First-principles data

Within r²SCAN+rVV10 with HSE06 band edges, KF(100) deposited on rhombohedral MoS2(0001) is found to have a barrier height for holes going from the film to the substrate of -2.38 eV and a barrier height for electrons going from the substrate to the film of 4.61 eV.
Within r²SCAN+rVV10 with HSE06 band edges, Fd-3m MgAl2O4(111) on Pbcn MgNb2O6(100) is found to have a barrier height for holes going from the film to the substrate of 1.67 eV and a barrier height for electrons going from the substrate to the film of 3.76 eV.
Within r²SCAN+rVV10 with HSE06 band edges, P-3m1 HfSe2(0001) on P63/mmc BN(0001) is found to have a barrier height for holes going from the film to the substrate of 0.951 eV and a barrier height for electrons going from the substrate to the film of -3.57 eV.
TiO2(110) [P4_2/mnm] deposited on Th3N4(0001) was studied in r²SCAN+rVV10 with HSE06 band edges, where its barrier height for holes going from the film to the substrate equals -2.15 eV and its barrier height for electrons going from the substrate to the film equals -1.01 eV.
Within HSE06 hybrid DFT, CdTe(110) deposited on AgI(110) (remark: not checked against measurements) is found to have a barrier height for holes going from the film to the substrate of 0.30 eV and a barrier height for electrons going from the substrate to the film of -0.67 eV.
Fm-3m SrO(100) on Pmc21 ScAlN2(010) [wurtzite (10-10)] was studied in r²SCAN+rVV10 with HSE06 band edges, where its barrier height for holes going from the film to the substrate equals -2.09 eV and its barrier height for electrons going from the substrate to the film equals -1.52 eV.
Within r²SCAN+rVV10 with HSE06 band edges, CsCuO(110) deposited on K2Te(111) is found to have a barrier height for holes going from the film to the substrate of 0.27 eV and a barrier height for electrons going from the substrate to the film of -0.33 eV.
Within r²SCAN+rVV10 with HSE06 band edges, Dy2O3(110) deposited on Ba2OTe(001) (remark: 4f levels left out) is found to have a barrier height for holes going from the film to the substrate of -1.77 eV and a barrier height for electrons going from the substrate to the film of 1.31 eV.
BiGaO3(001) deposited on SiSe2(100) was studied in r²SCAN+rVV10 with HSE06 band edges, where its barrier height for holes going from the film to the substrate equals -0.67 eV and its barrier height for electrons going from the substrate to the film equals -0.39 eV.
ThO2(111) deposited on rhombohedral Al2O3(0001) was studied in r²SCAN+rVV10 with HSE06 band edges, where its barrier height for holes going from the film to the substrate equals 0.296 eV and its barrier height for electrons going from the substrate to the film equals -1.87 eV.
Within r²SCAN+rVV10 with HSE06 band edges, cubic GaN(110) deposited on Dy2O3(110) (remark: 4f levels left out) is found to have a barrier height for holes going from the film to the substrate of 1.55 eV and a barrier height for electrons going from the substrate to the film of -0.93 eV.
Within r²SCAN+rVV10 with HSE06 band edges, BeO(11-20) deposited on hexagonal CdSe(10-10) is found to have a barrier height for holes going from the film to the substrate of -2.71 eV and a barrier height for electrons going from the substrate to the film of 5.43 eV.
Within r²SCAN+rVV10 with HSE06 band edges, cubic CdS(111)A deposited on GaAs(111)B, lattice match 3 (remark: not checked against measurements) is found to have a barrier height for holes going from the film to the substrate of -1.82 eV and a barrier height for electrons going from the substrate to the film of -1.01 eV.
WS2(0001) deposited on Pr2O2S(0001), lattice match 2 was studied in r²SCAN+rVV10 with HSE06 band edges (remark: 4f levels left out), where its barrier height for holes going from the film to the substrate equals 0.506 eV and its barrier height for electrons going from the substrate to the film equals -1.87 eV.
Within r²SCAN+rVV10 with HSE06 band edges, Cr2O3(01-12) deposited on CdCN2(01-12) is found to have a barrier height for holes going from the film to the substrate of -0.330 eV and a barrier height for electrons going from the substrate to the film of 0.617 eV.
Within r²SCAN+rVV10 with HSE06 band edges, monoclinic ZrO2(111) deposited on InGaAs2(100) [zincblende (110)] is found to have a barrier height for holes going from the film to the substrate of -2.93 eV and a barrier height for electrons going from the substrate to the film of 1.71 eV.
BiO2(100) deposited on rhombohedral Ga2O3(01-12) was studied in r²SCAN+rVV10 with HSE06 band edges, where its barrier height for holes going from the film to the substrate equals 0.473 eV and its barrier height for electrons going from the substrate to the film equals -1.85 eV.
CdZnTe2(112) [zincblende (110)] deposited on cubic CdSe(110), lattice match 2 was studied in r²SCAN+rVV10 (remark: not checked against measurements), where its barrier height for holes going from the film to the substrate equals 0.85 eV and its barrier height for electrons going from the substrate to the film equals 1.05 eV.
Within r²SCAN+rVV10 with HSE06 band edges, Sr3P2O8(0001) deposited on Ba3P2O8(0001) is found to have a barrier height for holes going from the film to the substrate of -0.00121 eV and a barrier height for electrons going from the substrate to the film of 0.475 eV.
Within r²SCAN+rVV10 with HSE06 band edges, cubic HfO2(111) deposited on cubic ZrO2(111) is found to have a barrier height for holes going from the film to the substrate of 0.283 eV and a barrier height for electrons going from the substrate to the film of 0.720 eV.
Within r²SCAN+rVV10 with HSE06 band edges, PbSe(111) deposited on InGaZnO4(11-20) is found to have a barrier height for holes going from the film to the substrate of 2.39 eV.
Within r²SCAN+rVV10 with HSE06 band edges, SrTiO3(100) deposited on Ba2CaWO6(110) is found to have a barrier height for holes going from the film to the substrate of 0.43 eV and a barrier height for electrons going from the substrate to the film of -0.48 eV.
Within r²SCAN+rVV10 with HSE06 band edges, KErS2(0001) deposited on SrF2(111) (remark: 4f levels left out) is found to have a barrier height for holes going from the film to the substrate of 5.59 eV and a barrier height for electrons going from the substrate to the film of -0.278 eV.
rhombohedral LaAlO3(10-14) deposited on LaFeO3(100) was studied in r²SCAN+rVV10 with HSE06 band edges, where its barrier height for holes going from the film to the substrate equals -0.869 eV and its barrier height for electrons going from the substrate to the film equals 0.717 eV.
Within r²SCAN+rVV10 with HSE06 band edges, KAuO2(001) deposited on CdCN2(11-20) is found to have a barrier height for holes going from the film to the substrate of 0.08 eV and a barrier height for electrons going from the substrate to the film of -0.62 eV.
Within r²SCAN+rVV10 with HSE06 band edges, InGaN2(010) [wurtzite (10-10)] deposited on GdTaO4(001) (remark: 4f levels left out) is found to have a barrier height for holes going from the film to the substrate of 2.50 eV and a barrier height for electrons going from the substrate to the film of -1.50 eV.
Ba2OTe(001) deposited on Cu2ZnSnS4(100) was studied in r²SCAN+rVV10 with HSE06 band edges, where its barrier height for holes going from the film to the substrate equals 0.368 eV and its barrier height for electrons going from the substrate to the film equals 1.45 eV.
R-3 TiNb3O6(11-20) on I-42d CuInS2(101), fit 2 was studied in r²SCAN+rVV10 with HSE06 band edges, where its barrier height for holes going from the film to the substrate equals -0.0286 eV and its barrier height for electrons going from the substrate to the film equals 0.131 eV.
CaF2(110) deposited on Y2O3(110) was studied in r²SCAN+rVV10 with HSE06 band edges, where its barrier height for holes going from the film to the substrate equals -2.95 eV and its barrier height for electrons going from the substrate to the film equals 0.865 eV.
hexagonal BN(0001) deposited on rhombohedral Ga2O3(0001) was studied in r²SCAN+rVV10 with HSE06 band edges, where its barrier height for holes going from the film to the substrate equals -0.04 eV and its barrier height for electrons going from the substrate to the film equals 0.84 eV.
Na2O(111) deposited on LiH(100) was studied in r²SCAN+rVV10 with HSE06 band edges, where its barrier height for holes going from the film to the substrate equals -0.931 eV and its barrier height for electrons going from the substrate to the film equals -1.30 eV.
Within r²SCAN+rVV10 with HSE06 band edges, SnSe(010) [Cmcm] deposited on CuSbS2(001) is found to have a barrier height for holes going from the film to the substrate of 0.45 eV and a barrier height for electrons going from the substrate to the film of -0.70 eV.